Simulation summary

Task: estimate the r2SCAN result for Ir5MgV4 (P4/mmm, #123).
Answer: interband contribution to ε_2 at 0.5 eV 52, interband contribution to ε_2 at 0.75 eV 40, interband contribution to ε_2 at 1 eV 33, interband contribution to ε_2 at 1.25 eV 32, interband contribution to ε_2 at 1.5 eV 36 and interband contribution to ε_2 at 2 eV 32

Task: estimate the HSE06 result for a beryllium–arsenic defect pair (Be_{B}–As_{B}) in cubic boron arsenide (F-43m, #216).
Answer: association energy (positive if bound) for As_{B}^{2+} + Be_{B}^{-} -> (As_{B}–Be_{B})^{+} 0.91 eV, association energy (positive if bound) for As_{B}^{+} + Be_{B}^{-} -> (As_{B}–Be_{B})^{0} 0.52 eV and association energy (positive if bound) for As_{B}^{0} + Be_{B}^{-} -> (As_{B}–Be_{B})^{-} 0.18 eV

Task: estimate the PBEsol result for BaCdOSe (P6_3mc, #186) (-0.75% biaxial strain parallel to (0001)).
Answer: lowest zone-center optical phonon frequency (negative if imaginary) 40.67 1/cm, average high-frequency dielectric constant 5.678, long-wavelength index of refraction (isotropic average) 2.383 and birefringence (n_e − n_o) -0.279

Task: estimate the r2SCAN result for zinc metaborate (C2/c, #15).
Answer: average volume per atom 8 A^3/atom

Task: estimate the LDA result for Be3Zn5S5Se3 (P3m1).
Answer: heat of formation -0.8 eV/atom

Q: What does r2SCAN give for Ba2InO3Br (P4/nmm) (at 300 K)?
A: The frequency at 50% cumulative lattice thermal conductivity for 100 nm grains is 66 1/cm and the frequency at 90% cumulative lattice thermal conductivity for 100 nm grains is 339 1/cm.

Task: estimate the r2SCAN result for a neutral copper vacancy defect in famatinite-type AsCu3Se4 (2a site (0, 0, 0), Cu-rich conditions).
Answer: defect formation enthalpy ΔH_f 0.4 eV

Q: What does r2SCAN give for Cu2La2Rh5Sb (P4/mbm, #127)?
A: The principal EFG component V_zz at the La site is 6.12 ×10²¹ V/m², the EFG asymmetry (La) is 0.45, the magnitude of C_Q(La) is 30.5 MHz, the La NQR frequency ν_NQR (highest line) is 6.40 MHz, the principal EFG component V_zz at the Cu site is -6.60 ×10²¹ V/m² and the EFG asymmetry (Cu) is 0.42.

Q: What does r2SCAN give for Ca2Ga5Pd4 (Fmmm, #69)?
A: The average Bader charge of Ca is 1.42 e, the average Bader charge of Pd is -0.83 e and the average Bader charge of Ga is 0.10 e.

Task: estimate the PBE0 result for a lanthanum–aluminum defect pair (La_{Hf}–Al_{Hf}) in HZO (Pc, #7) (long-range-ordered alloy).
Answer: association energy (positive if bound) for Al_{Hf}^{-} + La_{Hf}^{-} -> (Al_{Hf}–La_{Hf})^{2-} 0.18 eV

Q: What does r2SCAN give for iridium-193 Mössbauer spectra of Ir4MgSi6 (I-42m, #121)?
A: The isomeric shift of iridium referred to Ir metal is 0.52 mm/s.

Q: What does HSE06 give for cobalt chromate (Pnma, #62)?
A: The highest Co on-site moment magnitude within atom-centered spheres is 2.56 μB.

Task: estimate the r²SCAN+rVV10 result for AsCsHTl (P3m1, #156).
Answer: electron effective mass in the ab plane 0.23 m₀ and c-axis electron effective mass 0.71 m₀

Task: estimate the r²SCAN+rVV10 shifted to the HSE06 gap result for Cs3NpSc2Te6 (C2/m, #12).
Answer: index of refraction at 589 nm for light polarized perpendicular to the ab-plane 2.72, RI at 589 nm (vibration direction 9° from a) 3.17 and index of refraction at 9° to the b-axis for a wavelength of 589 nm 3.37

Q: What does rVV10 give for C10H18Br2Sb4Te2Sn (P-1, #2)?
A: The average volume per atom is 16 A^3/atom.

Task: estimate the r2SCAN result for AlAu3Ga4La2 (P-4m2, #115) (remark: metallic, and in good metals electrons carry most of the heat).
Answer: longitudinal speed of sound 3.96 km s⁻¹, shear wave velocity 1.99 km s⁻¹, average sound velocity 2.23 km s⁻¹, Debye temperature 242 K and κ_min 0.59 W/(m·K)

Q: What does HSE06 give for the (001) surface of Ba3Nb2O2(PO4)4 (P-1) (ending in O over BaO, from the bulk band edges)?
A: The E_vac − E_CBM is 2.5 eV.

Q: What does HSE06 give for BaLaAgS3 (Pnma)?
A: The calculated direct gap E_g^dir is 2.67 eV and the calculated band gap with SOC is 2.67 eV.

Task: estimate the PBEsol result for Cr2Ge2Sc (I4/mmm, #139).
Answer: average volume per atom 16 A^3/atom

Task: estimate the DD-RSH-CAM with spin-orbit coupling result for Ga4Li2Mg5Te12 (I-4, #82).
Answer: calculated E_g 2.6 eV

Q: What does WC give for Cu3Au-type InPt3 (+1.6% strain along the [110] axis, no transverse cell relaxation)?
A: The DOS within ~0.2 eV of E_F is 0.782 states/eV per atom and the Fermi-surface average of v_F is 3.853 10⁵ m/s.

Q: What does HSE06 give for the (0 1 0) facet of iron arsenic sulfide (P2_1/c, #14) (outermost layer AsS, subsurface Fe, from the bulk band edges)?
A: The surface ionization potential is 5.6 eV.

Q: What does r2SCAN give for MoPd4V (P4/mmm, #123)?
A: The principal EFG component V_zz at the V site is 3.01 ×10²¹ V/m², the EFG asymmetry (V) is 0.08, the magnitude of C_Q(V) is 3.78 MHz and the V NQR frequency ν_NQR (highest line) is 0.810 MHz.

Q: What does r2SCAN give for La5Pd6 (Cmmm)?
A: The average volume per atom is 25 A^3/atom.

Task: estimate the r2SCAN result for N4Na3O12Tl (R32, #155).
Answer: Bader volume averaged over Na sites 8.6 Å^3, Bader volume averaged over Tl sites 27.7 Å^3, Bader volume averaged over N sites 6.0 Å^3 and Bader volume averaged over O sites 16.5 Å^3

Q: What does HSE06 give for a magnesium–magnesium defect pair (Mg_{Ti}–Mg_{Ti}) in anatase titanium dioxide?
A: The metastable (2-/3-) CTL above the VBM is 1.75 eV, the metastable (2-/3-) CTL below the CBM is 1.89 eV, the metastable (3-/4-) CTL above the VBM is 1.19 eV and the metastable (3-/4-) CTL below the CBM is 2.45 eV.

Task: estimate the r2SCAN result for GaSbTa6 (Pm-3, #200).
Answer: Bader volume averaged over Ta sites 17.2 Å^3, Bader volume averaged over Ga sites 17.1 Å^3 and Bader volume averaged over Sb sites 21.9 Å^3

Task: estimate the r²SCAN+rVV10 result for ClGaGd (R-3m, #166) (temperature: 300).
Answer: 4-phonon to total scattering rate ratio for heat-carrying modes (phonon BTE, r2SCAN, 300 K) 6.1 % and mean free path above which phonons carry half of the heat at 300 K (Boltzmann transport, r²SCAN) 60.3 nm

Q: What does r2SCAN give for Hf2Mn3Si (R-3m, #166)?
A: The maximum local moment m_max is 2.71 μB, the saturation magnetization is 0.21 T, the magnitude of the spin polarisation of the Fermi-level density of states is 15 % and the magnetic energy difference ΔE = E_other − E_FM (lowest-energy other order) is -78 meV per magnetic atom.

Task: estimate the r2SCAN result for the (001) surface of CsInH4 (Pnma).
Answer: surface ionization potential 6.2 eV

Task: estimate the r²SCAN+rVV10 shifted to the HSE06 gap result for Cl6PRb (C2/c, #15).
Answer: n (E ∥ b, λ = 589 nm) 1.87, n(589 nm) at 17° from c 1.87 and RI at 589 nm (vibration direction 29° from a) 1.89

Q: What does HSE06 with spin–orbit coupling give for conduction-band electrons in Ba2La2O5 (Pnma, #62)?
A: The maximum power factor per unit relaxation time (PF/τ) at 300 K is 2.9 ×10¹⁰ W/(m K² s), the maximum power factor per unit relaxation time (PF/τ) at 600 K is 7.3 ×10¹⁰ W/(m K² s) and the maximum power factor per unit relaxation time (PF/τ) at 900 K is 12 ×10¹⁰ W/(m K² s).